Simulation summary

Formula; Symmetry; Functional; Static dielectric constant ε0
ordered Sr3Sb0.5P1.5; P2_1/m; r2SCAN and r2SCAN+rVV10; 13.2